Computed values

- Rh2PtAl4 (R-3m): DFT-PBEsol unit-cell volume (hexagonal axes) 308.7 Å³, number of formula units Z 3
- K2TiBr4I2 (C2/m): DFT (LDA) volume of the unit cell 532.5 Å³, number of atoms in the cell 18
- MgCdPb4S2Se4 (Cm): rSCAN unit cell volume 661.5 Å³, number of formula units Z 2
- Au3NbSe3Te (R3m): DFT-PBEsol unit-cell volume (hexagonal axes, 24 atoms) 659.7 Å³, volume per atom 27.49 Å³
- W2NiPt (I4/mmm): DFT-PBEsol unit-cell volume (32 atoms) 451.7 Å³
- Sr2Ni6Sn (C2/m): DFT-PBEsol unit cell volume (18 atoms) 293.0 Å³
- Ag2CdSnSe4 (I-42m): SevenNet-l3i5 (machine-learned potential) cell volume (Z = 2) 464.2 Å³
- Au3Sn6Bi2Sb (C2/m): PET-OMat-S (machine-learned potential) unit-cell volume 653.0 Å³, number of atoms in the cell 24
- ScMgNiAl (Cmc21): DFT (r2SCAN) unit cell volume 273.3 Å³, number of atoms in the cell 16, volume per atom 17.08 Å³
- GeSi3O8 (C2): DFT-PBEsol cell volume V 354.6 Å³, number of formula units Z 2
- MoRu3Si4 (R3): BEEF-vdW unit cell volume (hexagonal axes, 24 atoms) 325.1 Å³
- MoPt3 (I4/mmm): MACE-MPA-0 (machine-learned potential) cell volume V 123.2 Å³, number of formula units Z 2, volume per atom 15.40 Å³